C8H9N3O2S2 (#2) / r²SCAN+rVV10 / average partial charge on carbon by Bader partitioning: 0.33 e / average partial charge on hydrogen by Bader partitioning: 0.10 e / average partial charge on oxygen by Bader partitioning: -1.39 e / average partial charge on nitrogen by Bader partitioning: -1.39 e / average partial charge on sulfur by Bader partitioning: 1.69 e
Al2Te2S (#9) / HSE06 hybrid DFT / calculated band gap: 3.1 eV
bixbyite indium oxide, Zr_In–Zr_In complex / PBE0 / complex binding energy (positive = bound) for Zr_In^1+ + Zr_In^1+ ⇌ (Zr_In–Zr_In)^2+: -0.27 eV
TlCu2O4 (C2/c) / r2SCAN meta-GGA / ΔE_hull: 0.0 meV atom⁻¹ / atomisation energy per atom: 3.78 eV atom⁻¹ / density ρ: 8.59 g cm⁻³ / ΔH_f (incl. SOC): -0.729 eV atom⁻¹